Calculated properties

| compound | space group | case | functional | energy change on hydrolysis to give HF [eV per H₂O] |
|---|---|---|---|---|
| PbPdF6 | R-3 | anion: F | r2SCAN | -0.45 |